Computed values

Within HSE06 + spin-orbit coupling, electrons in Ba2SnSbP (space group P21/m) is found to have a peak thermoelectric power factor per relaxation time at 600 K for a thermopower magnitude of 100 μV/K or more of 8.5 ×10¹⁰ W/(m K² s) and a peak thermoelectric power factor per relaxation time at 900 K for a thermopower magnitude of 100 μV/K or more of 19 ×10¹⁰ W/(m K² s).
Interstitial O (O$_{i}$) in BaGa$_2$Si$_2$O$_8$ (space group C2/c) (Δμ at the growth limit of lowest defect ΔH$_f$) was studied in r2SCAN with HSE06 band edges, where its defect formation energy E^f for a mid-gap Fermi level equals 2.80 eV.
V$_2$PdN (space group P6$_3$/mmc) was studied in PET-MAD-S 1.6 (machine-learned potential), where its cell volume per atom equals 11 Å^3/atom.
ZrNi$_2$Si$_2$ on a Si(111) substrate was studied in r2SCAN, where its γ$_{int}$ equals 1.33 J/m2.
As measured, AlP (zincblende, F-43m) has a smallest direct gap of 3.63 eV (4 K, optical). AlP (space group P4$_2$/mnm) was studied in TASK, where its calculated E$_g$ (direct) equals 2.926 eV.
Within r2SCAN, Ca$_3$(BO$_3$)P (space group P6$_3$/mmc) is found to have a vibrational Helmholtz free energy at 50 K of 73 meV atom⁻¹, a vibrational Helmholtz free energy at 100 K of 71 meV atom⁻¹, a vibrational Helmholtz free energy at 200 K of 61 meV atom⁻¹, a vibrational Helmholtz free energy at 298 K of 43 meV atom⁻¹, a vibrational Helmholtz free energy at 600 K of -48 meV atom⁻¹ and a vibrational Helmholtz free energy at 1000 K of -222 meV atom⁻¹.
Within r2SCAN, TiGeO$_4$ (space group I$\bar{4}$m2) is found to have an absolute value of the nuclear quadrupole coupling constant of germanium of 3.81 MHz and a highest NQR transition frequency for Ge of 0.635 MHz.
Within r2SCAN+rVV10, CsIn4I5 (space group C2/m) is found to have a Cs 5p orbital occupancy per atom of 6.0, a band center ε_5p − E$_{VBM}$ of occupied Cs states of -8.55 eV, an In 5s orbital occupancy per atom of 1.9, a band center ε_5s − E$_{VBM}$ of occupied In states of -3.11 eV, an In 5p orbital occupancy per atom of 1.0 and an I 5p orbital occupancy per atom of 5.3.
A W antisite on the Tb site (W$_{Tb}$) in Tb$_3$WO$_6$(BO$_3$) (space group P6$_3$) was studied in r2SCAN with HSE06 band edges, where its N$_{unpaired}$ (excluding 4f, q = +3) equals 0.00, its N$_{unpaired}$ (excluding 4f, q = +2) equals 1, its N$_{unpaired}$ (excluding 4f, q = +1) equals 2, its N$_{unpaired}$ (excluding 4f, q = 0) equals 3 and its N$_{unpaired}$ (excluding 4f, q = -2) equals 1.
CaCd4O5 (space group I4/m) was studied in r2SCAN, where its V$_{zz}$ at the Ca nucleus equals -0.59 ×10²¹ V/m², its Ca quadrupolar asymmetry parameter η$_Q$ equals 0.00, its absolute value of the nuclear quadrupole coupling constant of calcium equals 0.584 MHz, its highest NQR transition frequency for Ca equals 0.125 MHz, its V$_{zz}$ at the Cd nucleus equals -1.58 ×10²¹ V/m² and its Cd quadrupolar asymmetry parameter η$_Q$ equals 0.31.
Within HSE06, N-site C (C$_{N}$) in BaSi$_6$N$_8$ (space group Imm2) (Wyckoff position 4d (0, 0.32, 0.14)) is found to have a (+1/0) level relative to the valence band maximum of 0.17 eV, a (+1/0) level's depth below the conduction band minimum of 4.35 eV, a (0/-1) level relative to the valence band maximum of 1.57 eV and a (0/-1) level's depth below the conduction band minimum of 2.94 eV.
The 119Sn Mössbauer parameters of Ca$_2$MgSn (space group Fm$\bar{3}$m) was studied in r2SCAN, where its Sn isomer shift δ (vs. CaSnO$_3$ or SnO$_2$) equals 1.94 mm/s and its Sn quadrupole splitting equals 0.00 mm/s.